DFT results

formula, symmetry, system, functional, phonon frequency at 50% of cumulative κ_lat (grain size 100 nm) [cm⁻¹], phonon frequency at 90% of cumulative κ_lat (grain size 100 nm) [cm⁻¹]
potassium tin oxide (K2SnO2), P212121, at 300 K, r²SCAN, 41, 202